Mg<sub>5</sub>Hg<sub>3</sub> intermetallic in P6<sub>3</sub>/mcm, hexagonal
functional: DFT-r2SCAN
conventional cell volume: 345.0 Å³
number of formula units Z: 2

HfNbGe2 in Imm2
functional: r2SCAN+SOC
unit-cell volume (Z = 2): 154.3 Å³